Simulation summary

With r2SCAN with HSE06's shift, we obtain for amorphous ZnO-In$_{2}$O$_{3}$-SnO$_{2}$ (molar ratio 59.4:14.3:26.3) (remark: a learned potential made the glass) a refractive index at 633 nm of 2.094.
Calculations on amorphous Al$_{2}$O$_{3}$–SnO$_{2}$–In$_{2}$O$_{3}$ (28.7 mol% Al$_{2}$O$_{3}$, 52.9 mol% SnO$_{2}$, 18.4 mol% In$_{2}$O$_{3}$) with r2SCAN with HSE06's shift (remark: a learned potential made the glass) yield a refractive index at 633 nm of 1.927.
Calculations on amorphous In$_{2}$O$_{3}$–GeO$_{2}$–ZnO (51.5 mol% In$_{2}$O$_{3}$, 28.8 mol% GeO$_{2}$, 19.7 mol% ZnO) with r2SCAN with HSE06's shift (remark: a learned potential made the glass) yield a refractive index at 633 nm of 2.069.
With r2SCAN with HSE06's shift, we obtain for amorphous ZnO-SnO$_{2}$-In$_{2}$O$_{3}$ (molar ratio 44.4:38.6:17) (remark: a learned potential made the glass) a refractive index at 633 nm of 2.108.